DFT results

Calculations on Ta4Pd3S16 in C2/m with r2SCAN+rVV10 yield a bulk resistivity times mean free path along the axis where the product is largest of 877 ×10⁻¹⁶ Ω m². With r2SCAN meta-GGA, we obtain for CaLaPtAu in Amm2 a reflectance at a wavelength of 450 nm of 43 %, a reflectance at a wavelength of 550 nm of 38 %, a reflectance at a wavelength of 633 nm of 34 % and a reflectance at a wavelength of 650 nm of 38 %. With HSE06 hybrid DFT, we obtain for the (100) surface of cubic Hf3N4 in I-43d (ending in half a plane of Hf over 2 N, from the bulk band edges) a surface ionization potential (IP) of 4.0 eV. With r2SCAN+rVV10 with HSE06 band edges, we obtain for a F substitutional on Se in triclinic In2ZnTe3Se in P1, triclinic (in the growth environment that most promotes this defect) an energy of defect formation with the Fermi level at the gap centre of 1.41 eV. With r2SCAN meta-GGA, we obtain for the (100) surface of MnCo3Ga4 in P4/mmm (ending in MnCo3 over 4 Ga) a workfunction of 4.1 eV. With r2SCAN meta-GGA, we obtain for tetragonal Pd4MgSr2P3 in P-4m2, tetragonal a Fermi-level density of states of 0.48 per eV per atom. With r2SCAN+rVV10, we obtain for monoclinic ScAcK2Te4 in P2/m, monoclinic an electric field gradient (EFG) Vzz at scandium nuclei of 0.71 ×10²¹ V/m², a (Vxx − Vyy)/Vzz at the Sc site of 0.72, a Sc quadrupolar coupling constant CQ (absolute value) of 3.76 MHz, a highest Sc NQR frequency of 0.763 MHz, an electric field gradient (EFG) Vzz at actinium nuclei of -7.81 ×10²¹ V/m² and a (Vxx − Vyy)/Vzz at the Ac site of 0.76. With r2SCAN meta-GGA, we obtain for Ba4N12Te in R-3 a Fermi-level DOS including spin-orbit effects of 0.42 per eV per atom. With r2SCAN+rVV10 with HSE06 band edges, we obtain for 1L HfS2/CoSi2(111) (remark: this method failed a lab check: a barrier's change between two contacts, against spectra) an n-type barrier height of 0.367 eV and a p-type barrier height of 1.69 eV. Calculations on orthorhombic Ga2SrB2O7 in Cmcm, orthorhombic (temp. 300 K) with r2SCAN meta-GGA yield a single-grain lattice thermal conductivity κl (b axis, 100 nm grain) of 2.1 W m-1 K-1 and a grain-interior phonon thermal conductivity parallel to c at 100 nm grain size of 2.4 W m-1 K-1. With HSE12s, we obtain for rhombohedral SrLi2Na2P2(11-20) in R-3m, rhombohedral (d_slab = 4.4 Å) a surface electron affinity (EA) of 2.1 eV. With r2SCAN meta-GGA, we obtain for a neutral vacant Tl site in cubic TlYb in Pm-3m, cubic (Tl-rich conditions) an E_f of 1.4 eV.